formula	symmetry	case	functional	remark	result
Tm3Co4Ge13	Pm-3n	-	r2SCAN	-	nearest-neighbour Co–Ge distance 2.37 angstrom; distance between nearest germanium atoms 2.66 angstrom; nearest-neighbour Tm–Ge distance 3.04 angstrom
Cs3Ta(O2)4 (cesium tetraperoxotantalate(V))	I-42m, no. 121	-	r2SCAN	-	mean Bader atomic volume of cesium 34.4 Å3; mean Bader atomic volume of tantalum 9.0 Å3; mean Bader atomic volume of oxygen 14.6 Å3
Ti5Cu	Cmmm	(100) surface, 8.0 Å film	optB88-vdW	doubtful: it includes the strain energy of another functional's geometry	surface energy γ 1.9 J m-2
CrMo3Ru2	R-3m, no. 166	-	MACE-MPA-0 (machine-learned potential)	-	polycrystalline transverse sound velocity 2.891 km/s; Debye temperature ΘD from the average sound velocity 397.2 K
Tl3Bi2PuS6	C2/m	-	r2SCAN+rVV10	-	theoretical VBM–CBM gap 0.7 eV
chalcopyrite CdSiAs2	I-42d	-	r2SCAN+D4	-	mean atomic volume 24 Å³/atom
ordered BaSe0.5S0.5	R-3m, no. 166	-	r2SCAN+rVV10	-	electron effective mass mn* (density of states) 1.1 m0; conduction-band effective DOS at 300 K 2.7e+19 per cm³; energy separation between the two lowest conduction bands 2.80 eV; hole effective mass 0.96 m0; valence band DOS mass 2.0 m0; Nv at 300 K 7e+19 per cm³
Ca2SnO4 (dicalcium stannate)	Pbam, no. 55	Cl_O, Wyckoff position 4g (0.23, 0.05, 0)	r2SCAN with HSE06 band edges	-	number of unpaired electrons in the +1 charge state 0.00; number of unpaired electrons in the 0 charge state 1
LuAlO3 (lutetium orthoaluminate)	Imma, no. 74	-	rev-vdW-DF2	-	theoretical VBM–CBM gap 4.5 eV
Y2ScZr	P4mm, no. 99	-	r2SCAN	-	formation energy 0.1 eV atom⁻¹
Ba3GeAs4	Pnma, no. 62	-	r2SCAN+rVV10	-	hull distance 16 meV atom⁻¹; E_coh per atom 3.93 eV atom⁻¹; density 5.39 g/cc
Mg2AsH	I-42d, no. 122	-	r2SCAN	-	theoretical Eg^dir 1.28 eV